When Rb₃Na₃Cd₆AsP₅ (space group P31m, #157) is calculated with HSE06, the electron effective mass m* is 0.09 m0.
We ran r2SCAN on Sc₂Ni₄ZnGa₃ (space group P4̄m2, #115) and found that its Ga 4s electron count per atom (filled states) is 1.3, its Ga 4s-band center vs. EF (occupied states) is -7.05 eV, its Ga 4p electron count per atom (filled states) is 2.7 and its Ga 4p-band center vs. EF (occupied states) is -3.22 eV.
When kermesite (Sb2OS2) (space group P-1) is calculated with HSE06+SOC, the intrinsic carrier density at 900 K is 1.3e+15 cm⁻³.
When K₂MnSb₂Se₆ (space group C2/m, #12) is calculated with r2SCAN+rVV10, the DOS at EF with SOC is 0.46 per eV per atom.
When tungsten-zirconium glass (60 at.% W and 40 at.% Zr) is calculated with r2SCAN (remark: a learned potential made the glass), the harmonic heat capacity at 500 K is 0.167 kJ/(kg K) and the harmonic heat capacity at 600 K is 0.168 kJ/(kg K).
When Nd₂Fe₂O₃Se₂ (space group I4/mmm, #139) is calculated with r2SCAN, the F_vib including zero-point energy at 50 K is 41 meV per atom, the F_vib including zero-point energy at 100 K is 38 meV per atom, the F_vib including zero-point energy at 200 K is 21 meV per atom, the F_vib including zero-point energy at 298 K is -5 meV per atom, the F_vib including zero-point energy at 600 K is -127 meV per atom and the F_vib including zero-point energy at 1000 K is -346 meV per atom.
When Sr₂Mg₅In₅ (space group Pmmm, #47) is calculated with r2SCAN, the In 5s electron count per atom (filled states) is 1.5, the In 5s-band center vs. EF (occupied states) is -5.45 eV, the In 5p electron count per atom (filled states) is 2.9 and the In 5p-band center vs. EF (occupied states) is -2.52 eV.
When Ag2AlSbSe4 (space group P1) is calculated with r2SCAN+rVV10, the hole mass mh at 18 degrees from [11̄0] is 0.54 m0, the hole mass mh at 16 degrees from [101̄] is 0.99 m0 and the hole mass mh at 10 degrees from [111] is 1.7 m0.
We ran HSE06 on BaAgSbSe₃ (space group P2₁/m, #11) and found that its calculated smallest direct band-gap energy Eg,dir is 1.40 eV, its calculated band gap with SOC is 1.20 eV and its calculated smallest direct gap including spin–orbit coupling (SOC) is 1.31 eV.
We ran DD-r2SCANH with spin-orbit coupling on LiAl₂TaN₄ (space group Pmn2₁, #31) and found that its DD-r2SCANH minimum direct gap minus fundamental gap is 0.22 eV.
When InGeSe₃ (space group P3̄1m, #162) is calculated with Boltzmann equation in r2SCAN+rVV10, the fraction of the phonon thermal conductivity carried by interband tunneling at 300 K (r2SCAN BTE) is 3.65 %, the ratio of largest to smallest principal lattice thermal conductivity at 300 K from the phonon Boltzmann equation at the r²SCAN level is 3.55, the minimum over directions of the lattice thermal conductivity κl at 300 K from r2SCAN Boltzmann transport is 1.29 W m⁻¹ K⁻¹, the mean relative phonon linewidth at 300 K (BTE, r2SCAN) is 1.89 % and the direction-averaged lattice contribution to the thermal conductivity at 300 K from Boltzmann transport theory at the r2SCAN level is 3.47 W m⁻¹ K⁻¹.
When Mn₂Fe₃Ga₃ (space group Pmmm, #47) is calculated with r2SCAN, the volume dependence of the magnetic moment, ∂ln m/∂ln V is 1.01 and the bulk modulus (K) is 114 GPa.
When double perovskite Gd₂ZnTiO₆ is calculated with r2SCAN, the rms displacement u_rms of Gd along [100] at T = 298 K is 0.074 Å, the square root of the b-axis mean-square displacement of Gd at 298 K is 0.067 Å, the rms thermal displacement of Gd atoms parallel to c at 298 K is 0.074 Å, the rms displacement u_rms of Zn along [100] at T = 298 K is 0.077 Å, the square root of the b-axis mean-square displacement of Zn at 298 K is 0.078 Å and the rms thermal displacement of Zn atoms parallel to c at 298 K is 0.072 Å.
When 1L-TeO₂/1L-WSeTe is calculated with HSE06 with r2SCAN's spin-orbit shift, the calculated Eg(WSeTe) is 1.49 eV and the calculated Eg(TeO₂) is 3.67 eV.
We ran r2SCAN with HSE06 band edges on the indium self-interstitial (Inᵢ) in InF₃ (space group R3̄c, #167) (in the growth that favours it most) (remark: further charges may be stable) and found that its defect formation enthalpy with the Fermi energy at midgap is -3.11 eV.
When CoMnCrO₄ (space group P4₁22, #91) is calculated with r2SCAN+U, the rms thermal displacement of O atoms parallel to c at 298 K is 0.072 Å and the 298 K rms displacement ⟨u_⊥c²⟩^(1/2) of oxygen atoms is 0.070 Å.